DFT results

| Compound | Space group | Case | Theory | Remark | E_form [eV per atom] | lab value |
|---|---|---|---|---|---|---|
| Nb5N7 | Immm | - | r2SCAN | - | -1.10 | - |
| CrO(OH) | Pmn21 | - | r2SCAN+U | - | -1.92 | Cr2O3(H2O) (phase not stated): formation enthalpy -358 kcal/mol (298 K) |
| cubic ordered Hf0.75Ti0.25N | Pm-3m, cubic | - | vdW-DF-cx | - | -1.98 | - |
| Ca2PI | R-3m | - | WC | doubtful: it includes the strain energy of another functional's geometry | -1.53 | - |
| hexagonal stannous oxide | P6_3/m, hexagonal | - | PBE | - | -1.14 | SnO (P4/nmm): formation enthalpy -68.4 kcal/mol (single crystal, 298 K) |
| orthorhombic LiMoO6As | Pna2_1, orthorhombic | - | r2SCAN | - | -1.84 | - |
| hexagonal lithium fluoride | P-6m2, hexagonal | - | HSE06 | - | -3.03 | LiF (Fm-3m): formation enthalpy -613.4 kJ/mol, or -3.179 eV/atom (298 K) |
| rhombohedral ordered Sc0.25In0.5Ga0.25N | R-3m, rhombohedral | - | PET-OMat-S (machine-learned potential) | - | -0.33 | - |
| trigonal Co8NbAl2Ag | P3m1, trigonal | - | PBEsol | - | -0.11 | - |
| tetragonal Ni3Ta4Ti2 | I4/mcm, tetragonal | - | r2SCAN | - | -0.25 | - |
| hexagonal BiGaCu2 | P-6m2, hexagonal | - | SevenNet-l3i5 (machine-learned potential) | - | 0.08 | - |
| orthorhombic PtNi4La | Cmmm, orthorhombic | - | r2SCAN | - | -0.45 | - |
| OsNF2 | Cc | - | r2SCAN | - | -1.08 | - |
| tetragonal Ni2CsAs2 | I4/mmm, tetragonal | - | r2SCAN | - | -0.45 | - |
| orthorhombic RaKCl3 | Cmcm, orthorhombic | - | r2SCAN+rVV10 | - | -2.65 | - |
| orthorhombic CrMnSe2 | Pnnm, orthorhombic | - | r2SCAN | - | -0.79 | - |
| Li2(OH)2·H2O | Ama2 | - | r2SCAN+rVV10 | - | -1.43 | - |
| CaPd2Al3 | P6/mmm | - | PBE | - | -0.73 | - |
| Pt3ThS4 | Pm-3n | - | r2SCAN+rVV10 | - | -1.04 | - |
| hexagonal RhLa | P6_3/mmc, hexagonal | - | r2SCAN | - | -0.82 | RhLa (Cmcm): formation enthalpy -113 kJ/mol (298 K, high temperature calorimetry) |
| rhombohedral LuRbS2 | R-3m, rhombohedral | - | r2SCAN | doubtful: it includes the strain energy of another functional's geometry | -2.13 | - |
| triclinic K3Na3NO2Br5 | P1, triclinic | - | r2SCAN | - | -1.62 | - |
| rhombohedral AgRb2SbI6 | R-3, rhombohedral | - | r2SCAN+rVV10 | - | -0.89 | - |
| triclinic Mn2Na3O5 | P-1, triclinic | - | r2SCAN+U | - | -1.95 | - |
| lead molybdenum sulfide Chevrel phase | - | - | r2SCAN | - | -0.80 | - |
| Ba2BeO3 | Cmcm | - | r2SCAN | - | -2.79 | - |
| cubic AuGeAs | P2_13, cubic | - | r2SCAN+rVV10 | - | -0.01 | - |
| orthorhombic HfRaS3 | Pnma, orthorhombic | - | r2SCAN+rVV10 | - | -2.11 | - |
| rhombohedral Al4NiLaGe2 | R-3m, rhombohedral | - | r2SCAN | - | -0.57 | - |
| trigonal AlScYN3 | P3m1, trigonal | - | PBEsol | - | -1.63 | - |
| rhombohedral NbHfB2 | R-3m, rhombohedral | - | SevenNet-0 (machine-learned potential) | - | -0.54 | - |
| monoclinic RuFeSiP | Pm, monoclinic | m/n superlattice, m = 1, n = 1 | SevenNet-l3i5 (machine-learned potential) | - | -0.59 | - |